First-principles data

With phonons at Γ and the response to a field (r2SCAN+rVV10), we obtain for monoclinic MgTe8 [C2] (temperature: 600, bands: hse06, carriers: holes, doping: 19) an AMSET input static dielectric constant ε_0 of 38.1 and a polar phonon effective energy ħω_eff of 12 meV.
Calculations on orthorhombic digallium pentatelluride [Cmc21] (temperature: 600, bands: hse06, carriers: holes, doping: 19) with phonons at Γ and the response to a field (r2SCAN+rVV10) yield an AMSET input static dielectric constant ε_0 of 37.8 and a polar phonon effective energy ħω_eff of 17 meV.
Calculations on triclinic CaCo4Sn2Sb10 [P1] (temperature: 300, bands: hse06, carriers: electrons, doping: 19) with phonons at Γ and the response to a field (r2SCAN+rVV10) yield an AMSET input static dielectric constant ε_0 of 50.9 and a polar phonon effective energy ħω_eff of 18 meV.
Calculations on trigonal diindium trisulfide [P3112] (temperature: 300, bands: hse06, carriers: electrons, doping: 19) with phonons at Γ and the response to a field (r2SCAN) yield an AMSET input static dielectric constant ε_0 of 24.5 and a polar phonon effective energy ħω_eff of 28 meV.
Calculations on trigonal Sb2TeSe2 [P-3m1] (temperature: 600, bands: hse06, carriers: holes, doping: 19) with phonons at Γ and the response to a field (r2SCAN+rVV10) yield an AMSET input static dielectric constant ε_0 of 170.0 and a polar phonon effective energy ħω_eff of 21 meV.